Simulation summary

1. rhombohedral lithium indium telluride (R3m): DFT (PBE) cell volume V (hexagonal axes, Z = 3) 405.9 Å³
2. 4H-strontium manganite: CHGNet 0.3.0 (machine-learned potential) (remark: not the ground state) volume of the unit cell (20 atoms) 245.6 Å³, volume per atom 12.28 Å³
3. hexagonal Ba2CuAsF2 (P63/mmc): r2SCAN meta-GGA volume of the conventional unit cell (12 atoms) 269.6 Å³
4. monoclinic ZrTaSnSe6 (Cm): rVV10 cell volume 464.8 Å³, number of formula units Z 2
5. orthorhombic MgAlO(BO3) (Pnma): r2SCAN meta-GGA unit cell volume (Z = 4) 249.5 Å³
6. monoclinic Na2Ca3PaSe6 (C2/m): r2SCAN+rVV10 unit-cell volume 617.5 Å³, number of atoms in the cell 24, volume per atom 25.73 Å³
7. orthorhombic Au4Ga7Al (Amm2): PET-OMat-S (machine-learned potential) cell volume 471.1 Å³, number of formula units Z 2
8. YCu11Al (C2/m): r2SCAN meta-GGA unit-cell volume 341.4 Å³, number of formula units Z 2
9. orthorhombic KTiSSe (Pmm2): DFT-LDA unit cell volume (4 atoms) 112.9 Å³
10. orthorhombic CdZnSb2 (P212121): r2SCAN+rVV10 conventional cell volume 422.4 Å³, number of formula units Z 4
11. WAl4 (I4/m): r2SCAN+D3(BJ)-ATM+SOC cell volume V (10 atoms) 149.4 Å³
12. SrGa2Al2 (Imm2): PET-OMAD-S (machine-learned potential) volume of the conventional unit cell 209.4 Å³, number of atoms in the cell 10
13. orthorhombic CSi3 (Cmme): PET-MAD-S 1.6 (machine-learned potential) volume of the conventional unit cell (16 atoms) 263.6 Å³
14. CaMn2GeN4 (P21/c): r2SCAN+U conventional cell volume (64 atoms) 757.1 Å³, volume per atom 11.83 Å³
15. tetragonal Au2AgCuIn2 (P-4m2): r2SCAN meta-GGA cell volume 125.9 Å³, number of atoms in the cell 6
16. orthorhombic silicon monoselenide (Cmc21): r2SCAN+D4 cell volume V (8 atoms) 196.9 Å³